{"compound": "monoclinic CuBaBSe3", "space_group": "No. 12", "method": "DFT-HSE06", "conventional cell volume [Å³]": 611.5, "number of formula units Z": 4}